DFT results

Calculations on zinc monoarsenide [P-1, #2] with DFT-r2SCAN yield a shear modulus of 30.4 GPa, a modulus of elasticity in tension of 77.7 GPa, a Poisson's ratio σ of 0.28, a D<sub>calc</sub> of 5.60 g/cm^3, an incompressibility K of 53.7 GPa and a universal anisotropy index A^U of 2.2.

Calculations on electrons in CuAu-ordered CuAlSe2 [P-4m2] with r²SCAN with spin–orbit coupling yield a maximum S²σ/τ at 300 K of 3.2 ×10¹⁰ W/(m K² s), a maximum S²σ/τ at 600 K of 13 ×10¹⁰ W/(m K² s) and a maximum S²σ/τ at 900 K of 35 ×10¹⁰ W/(m K² s).